Computed values

Crystal, Symmetry, Theory, Depth of the opposite-spin VBM below the overall VBM [eV], Opposite-spin conduction band edge above the CBM [eV]
Ca2BiCrO6, Cmc21, r2SCAN+U, 1.13, 0.90